Within DFT (r2SCAN), Ba3Pt8Au in R3m is found to have a plasma frequency of 3.83 eV, a root mean square (RMS) electron velocity on the Fermi surface of 4.10 ×10⁵ m/s, a ρ·λ of 15.6 ×10⁻¹⁶ Ω m², a minimum plasma frequency of 3.76 eV, a maximum plasma frequency of 3.86 eV and a best-axis ρλ of 14.6 ×10⁻¹⁶ Ω m².

Within r²SCAN+rVV10, TiSTe in P-3m1 is found to have a lattice parameter along the a axis of 3.561 Å, a cell length c of 12.50 Å, a density of 5.020 g/cc, an average distance from each atom to its closest neighbor of 2.598 Å, a smallest first-neighbour distance of sulfur of 2.461 Å and a longest S–neighbour distance in the first coordination sphere of 2.461 Å.

Within DFT (r2SCAN), La3BiO4Se3 in Amm2 (remark: signs depend on the cell's orientation) is found to have a frequency-doubling coefficient d31 of 49.9 pm/V, a frequency-doubling coefficient d32 of 11.2 pm/V and a frequency-doubling coefficient d33 of 8.19 pm/V.

CsKLi2Sn2S4 in Cm was studied in DFT (r2SCAN), where its density equals 3.261 g/cc, its average distance from each atom to its closest neighbor equals 2.629 Å, its lattice parameter along the a axis equals 15.66 Å, its b equals 4.010 Å, its cell length c equals 9.398 Å and its angle β between the conventional lattice vectors a and c equals 107.9 °.

Within DFT (r2SCAN), V5Pd4Pt in P4/mmm is found to have a V 3d projected DOS at the Fermi level (states/eV per V atom) of 1.43, a Pd 4d projected DOS at the Fermi level (states/eV per Pd atom) of 0.40 and a Pt 5d projected DOS at the Fermi level (states/eV per Pt atom) of 0.35.

BaMg3Au in Pm-3m was studied in DFT (r2SCAN), where its bare Drude plasma energy equals 2.91 eV, its lowest plasmon frequency equals 7.95 eV, its LSPR quality factor −ε′/ε″ (λ = 633 nm) equals 0.02, its fraction of incident sunlight absorbed by an opaque specimen equals 47 %, its visible transmittance T_vis at a film thickness of 10 nm equals 26 % and its mean imaginary dielectric constant ε₂ due to interband transitions at wavelengths of 800 to 2500 nm equals 21.

Within DFT (r2SCAN), NbWMo2 in F-43m is found to have a σ_abs/V for a small spherical nanoparticle in water at λ = 400–700 nm of 10 μm²/μm³ and a σ_abs/V for a small spherical nanoparticle in water at λ = 700–1350 nm of 3.7 μm²/μm³.

Ba2GeTe2S2 in P2_1/m was studied in r²SCAN+rVV10, where its calculated lowest direct bandgap equals 1.30 eV and its calculated energy gap including spin-orbit interaction equals 1.05 eV.

a (0001)-oriented Sr3(BO3)P surface in P6_3/mmc (a half layer of P termination above Sr) was studied in DFT (r2SCAN), where its calculated forbidden gap width at the crystal surface equals 0.22 eV.

BaIn3Al in I4mm was studied in DFT (r2SCAN), where its barium electric field gradient (Vzz) equals 3.06 ×10²¹ V/m², its EFG asymmetry (Ba) equals 0.00, its absolute value of the nuclear quadrupole coupling constant of barium equals 17.4 MHz, its frequency of the uppermost Ba NQR line equals 8.72 MHz, its aluminum electric field gradient (Vzz) equals -0.50 ×10²¹ V/m² and its EFG asymmetry (Al) equals 0.00.

ordered Mg0.5Cd0.25Zn0.25Se in I-42m was studied in r²SCAN+rVV10, where its B/G equals 2.96, its compressional wave velocity equals 4.27 km s⁻¹, its shear-wave speed cs equals 2.06 km s⁻¹, its mean sound velocity vm equals 2.32 km s⁻¹, its ΘD equals 234 K and its minimal lattice thermal conductivity (k_min) equals 0.54 W/mK.

Within r²SCAN+rVV10, InSn2Se4 in I-42d (at a temperature of 300 K) (remark: metallic, and in good metals electrons carry most of the heat; the lattice part leaves out scattering by electrons, so may be too high) is found to have a phonon thermal conductivity in the a direction inside one 100 nm grain of 0.57 W/mK, a κL ∥ b (within one 100 nm grain) of 0.57 W/mK and a lattice thermal conductivity along the c axis within a single 100 nm grain of 0.53 W/mK.

Ga2AlP3 in P3m1 (on the lattice of Ga2AlAs3) was studied in DFT (r2SCAN), where its lowest q = 0 optical phonon frequency ν_opt (minus sign if imaginary) equals 53.70 cm-1.

delta-Al3Ni2 (sheared by +1.5% between the [1-100] and [0001] axes) was studied in PBEsol+DMFT, where its largest paramagnetic-state d-shell local moment at long times equals 0.032 μB, its largest instantaneous d-shell moment m_inst equals 0.938 μB and its quasi-particle mass in units of the bare band mass equals 1.100.

Within DFT (r2SCAN), ScTiIr in Pnma is found to have a Sc 3d projected DOS at the Fermi level (states/eV per Sc atom) of 0.82, a Ti 3d projected DOS at the Fermi level (states/eV per Ti atom) of 1.10 and an Ir 5d projected DOS at the Fermi level (states/eV per Ir atom) of 0.18.

Within PBEsol+DMFT, Sr2RuNbO6 in Fm-3m is found to have a largest paramagnetic-state d-shell local moment at long times of 0.798 μB and a largest instantaneous d-shell moment m_inst of 1.407 μB.

Mg6AgAl2 in P-62m was studied in DFT (r2SCAN), where its interband ε2 at 0.5 eV equals 139, its interband ε2 at 0.75 eV equals 80, its interband ε2 at 1 eV equals 43, its interband ε2 at 1.25 eV equals 63, its interband ε2 at 1.5 eV equals 49 and its interband ε2 at 2 eV equals 22.

Ca2CdP2 in Cmc2_1 was studied in DFT (r2SCAN) (remark: signs depend on the cell's orientation), where its piezoelectric modulus e15 equals 0.07 C m⁻², its piezoelectric modulus e24 equals -0.20 C m⁻², its piezoelectric modulus e31 equals 0.13 C m⁻², its piezoelectric modulus e32 equals -0.44 C m⁻² and its piezoelectric modulus e33 equals 0.66 C m⁻².

PtPdAgGa in P4mm was studied in DFT (r2SCAN), where its in-plane ρλ product equals 12.70 10⁻¹⁶ Ω m² and its c-axis resistivity–mean free path product equals 9.775 10⁻¹⁶ Ω m².

Within DFT (r2SCAN), TlTaS3 in Pnma is found to have a m*_DOS (electrons) of 2.1 m_e, an effective conduction band density of states (300 K) of 7.4e+19 cm^-3, an energy difference between the first and second conduction bands of 0.00 eV, a hole effective mass mh* of 1.3 m_e, a DOS effective mass m*_DOS (holes) of 1.6 m_e and an effective density of states at the valence band edge at room temperature of 5.2e+19 cm^-3.

Within DFT (r2SCAN), La4MgIr in F-43m is found to have a magnesium electric field gradient (Vzz) of 0.02 ×10²¹ V/m².

Within r²SCAN+rVV10, BiZr3Te2 in P-62m is found to have an average volume per atom of 24.7 Å³/atom.

The (100) surface of CsCuCoS2 in I-4m2 (7.7 Å film) was studied in DFT (r2SCAN), where its WF equals 3.74 eV.

Within hybrid DFT (HSE06), a (0 1 0)-oriented Zr2NiCu surface in P2_1/m (6.2 Å thick layer) (remark: doubtful: it includes the strain energy of another functional's geometry) is found to have a specific surface energy of 1.92 J m-2.